Within SevenNet-l3i5 (machine-learned potential), Sn2RuTaO6 (#225) is found to have a cell volume (40 atoms) of 521.1 Å³.
Within DFT-r2SCAN, BaHg (Pm-3m) is found to have a unit-cell volume of 72.24 Å³ and a number of formula units Z of 1.
fcc elemental tin was studied in rev-vdW-DF2, where its volume of the unit cell (4 atoms) equals 117.2 Å³.
Within PBEsol+D3(BJ), MgZn3Se4 (Pm) is found to have a unit-cell volume of 185.2 Å³ and a number of atoms in the cell of 8.
Within GFN1-xTB (tight binding), TaMoPt2Se8 (#187) (remark: doubtful: it relaxed to a cell whose proportions differ from the given one's by over 8%) is found to have a conventional cell volume of 207.5 Å³ and a number of formula units Z of 1.
Within rev-vdW-DF2, InB5As6 (#38) is found to have a volume of the conventional unit cell (Z = 2) of 476.2 Å³.
Pb3SSeTe (#156) was studied in WC, where its cell volume (6 atoms) equals 177.3 Å³ and its volume per atom equals 29.56 Å³.
SrBi2S6 (P-31m) was studied in DFT-HSE06, where its unit cell volume (9 atoms) equals 251.8 Å³.
SrTh(CN2)3 (R3) was studied in DFT-r2SCAN, where its volume of the unit cell (hexagonal axes, 33 atoms) equals 624.7 Å³.
HgZnSeTe (#160) was studied in DFT-PBE, where its unit-cell volume (hexagonal axes, 12 atoms) equals 360.8 Å³.
Pb3Te4 (#166) was studied in r2SCAN+rVV10, where its unit cell volume (hexagonal axes, Z = 3) equals 712.5 Å³.
Within DFT-PBEsol, TiIn (#123) is found to have a conventional cell volume (2 atoms) of 36.84 Å³.